First-principles data

Crystal  Symmetry  System  Method  Remark  Surface energy σ [J/m^2]
CuMg5O6  #12  (10-1) facet  r²SCAN  -  0.87
thallium antimony telluride (TlSbTe2)  #166  (21-34) facet  r²SCAN  -  0.21
CuTiGe  #186  (11-20) facet, 6.1 Å film  r2SCAN+SOC  doubtful: it includes the strain energy of another functional's geometry  1.75
Be4Ni3Al5O16  #1  (10-3) facet  r²SCAN  may be polar  2.02
Lu3BO6  Cmc21  (221) surface  r²SCAN  -  1.16
Sr3CaTi4O12  #5  (20-1) facet  r²SCAN  -  1.17
YAsP4  #11  (100) facet  r²SCAN  -  0.72
CoNi4  I4/m  (110) surface, 11.6 Å film  TM  doubtful: it includes the strain energy of another functional's geometry  3.17
BeZnSn2As4  I-4  (112) surface  r2SCAN+rVV10  may be polar  0.96
D019 Fe3Sn  P63/mmc  (10-11) surface, ending in 2 Fe over Sn  r²SCAN  -  1.63
Ge3SeS2  #11  (100) facet, terminated by Ge over Se and GeS  r2SCAN+rVV10  -  0.33
beta-potassium sulphate  -  (010) facet  r²SCAN  -  0.35
Sr2C3  #12  (11-1) facet  r2SCAN+rVV10  -  1.00
USbSe  #129  (100) facet, 8.2 Å film  PBEsol  -  0.94
BaPd4Ga6  P-6m2  (10-10) surface  r²SCAN  -  0.89
Y3AlO6  Cmc21  (010) surface, ending in 2 O over O  r²SCAN  -  1.93
manganese (Mn)  #63  (001) facet, 13.1 Å film  MEAM (force field)  -  1.41
CaPtSi  #198  (110) facet, terminated by a half-occupied layer of Ca over CaPtSi  r²SCAN  -  1.21
Sc9Al3N2  P4/mmm  (001) surface  r²SCAN  -  1.28
Ta5N6  #193  (0001) facet  r²SCAN  -  2.40
MoO2  Pnma  (011) surface  r²SCAN  -  1.49
Ni2GeP  Pbcm  (230) surface, no spin  r²SCAN  -  1.34
PbPtTe  P213  (100) surface  r²SCAN  -  0.59
InSiSe3  #12  (20-1) facet, terminated by Se over Se and In  r2SCAN+rVV10  -  0.17
Zn4InAsSe4  #1  (203) facet  r2SCAN+rVV10  -  0.58
TeCl  C2/m  (20-3) surface  r2SCAN+rVV10  -  0.19
Ta5W  Cmmm  (010) surface, 13.8 Å film  r2SCAN+SOC  doubtful: it includes the strain energy of another functional's geometry  2.65
La2O  #123  (001) facet  r²SCAN  -  0.77
Er2HfS5  #62  (103) facet  r2SCAN+rVV10  -  0.90
barium tetraphosphate (Ba3P4O13)  #2  (2-10) facet, terminated by O over O (out of 3 O), 2 O (out of 3 O) and 3 O  r²SCAN  -  0.55
potassium pentafluorobismuthate(III) (K2BiF5)  #62  (210) facet  r2SCAN+rVV10  -  0.33
CoHfF6  R-3m  (01-12) surface, ending in half a plane of F over CoHfF4  r2SCAN+U  -  0.39